First-principles data

Crystal  Symmetry  Method  Result
Cd2Ta2O7  C2/m  HSE06  unit-cell volume (Z = 2) 345.2 Å³
tetragonal trizinc diphosphide  -  BLYP  unit-cell volume 818.0 Å³; number of atoms in the cell 40; volume per atom 20.45 Å³
CaNiCu2  R3m  r2SCAN  unit-cell volume (hexagonal axes) 209.3 Å³; number of atoms in the cell 12; volume per atom 17.44 Å³
trigonal Ga$_{2}$SSe$_{2}$  P-3m1  r²SCAN+rVV10  unit-cell volume 106.0 Å³; number of atoms in the cell 5
orthorhombic Ni$_{2}$Sr$_{3}$LiN$_{3}$  Cccm  r2SCAN  unit-cell volume (36 atoms) 618.8 Å³
hexagonal CuHf$_{6}$Te$_{2}$  P-62m  SG4  unit-cell volume 181.2 Å³; number of formula units Z 1
rhombohedral Zr$_{5}$C  R-3m  PBEsol  unit-cell volume (hexagonal axes) 354.1 Å³; number of formula units Z 3
Ba3Pd3Sn  Cmcm  r2SCAN  unit-cell volume 815.4 Å³; number of atoms in the cell 28
Pt2Al3  P-3m1  PET-MAD-S 1.6 (machine-learned potential)  unit-cell volume 80.06 Å³; number of atoms in the cell 5
trigonal Bi$_{2}$SrBa$_{2}$  P-3m1  PBEsol  unit-cell volume 215.4 Å³; number of formula units Z 1
trigonal CoRbO$_{6}$I  P312  MACE-MPA-0 (machine-learned potential)  unit-cell volume 139.7 Å³; number of atoms in the cell 9
triclinic V$_{9}$SiO$_{25}$  P-1  r²SCAN+U  unit-cell volume 875.7 Å³; number of formula units Z 2; volume per atom 12.51 Å³
Y5Ga3  P63/mcm  PET-OMAD-S (machine-learned potential)  unit-cell volume 404.5 Å³; number of formula units Z 2; volume per atom 25.28 Å³
tetragonal B$_{5}$N$_{4}$As  I-4m2  SOGGA  unit-cell volume 142.2 Å³; number of atoms in the cell 20; volume per atom 7.108 Å³
tetragonal CuNi  I4$_{1}$/amd  BLYP  unit-cell volume 94.19 Å³; number of atoms in the cell 8
orthorhombic AlMnMgO$_{4}$  Imma  PBE+U  unit-cell volume (Z = 4) 292.6 Å³
tetragonal thorium monosilicide  I4$_{1}$/amd  revTPSS  unit-cell volume 381.4 Å³; number of atoms in the cell 16
orthorhombic aluminum orthotantalate  Cmc2$_{1}$  PBEsol  unit-cell volume 284.8 Å³; number of atoms in the cell 24
orthorhombic C$_{2}$H$_{10}$N$_{2}$S$_{5}$  P2$_{1}$2$_{1}$2  rVV10  unit-cell volume (38 atoms) 509.4 Å³
orthorhombic In$_{3}$NaS$_{5}$  Pbam  r2SCAN  unit-cell volume 775.4 Å³; number of atoms in the cell 36
orthorhombic Pd$_{6}$Fe$_{7}$  Pbam  r2SCAN  unit-cell volume 351.5 Å³; number of atoms in the cell 26
HfNbCN  P-6m2  r2SCAN  unit-cell volume (4 atoms) 53.81 Å³
trigonal Cd$_{2}$Sb$_{2}$Te$_{5}$  P-3m1  PBE+D3(BJ)  unit-cell volume 263.8 Å³; number of atoms in the cell 9
cubic molybdenum  Fm-3m  EAM (force field)  unit-cell volume 69.90 Å³; number of atoms in the cell 4